DFT results

Crystal, Space group, Functional, Result
AlGa₂P₃, "I4̄m2, No. 119", r²SCAN+D3(BJ), conventional cell volume 243.9 Å³; number of formula units Z 2
B2 ZnY, -, r2SCAN, conventional cell volume (Z = 1) 45.39 Å³; volume per atom 22.70 Å³
CaRb₂Cl₂Br₂, "I4/mmm, No. 139", mBEEF, conventional cell volume (14 atoms) 509.1 Å³; volume per atom 36.37 Å³
GaAlN2, Cm, PET-OMat-S+D3(BJ) (machine-learned potential), conventional cell volume 175.2 Å³; number of atoms in the cell 16
YBrCl₂, "P1, No. 1", PET-OMat-S+D3(BJ) (machine-learned potential), conventional cell volume 252.9 Å³; number of atoms in the cell 8
Sn₂FeMn₃O₈, "C2/m, No. 12", PBE+U, conventional cell volume (Z = 2) 357.6 Å³
C54-TiSi₂, -, PBEsol, conventional cell volume 331.1 Å³; number of atoms in the cell 24
Lu₃MgC, "Pm3̄m, No. 221", PET-OMAD-S (machine-learned potential), conventional cell volume 108.0 Å³; number of atoms in the cell 5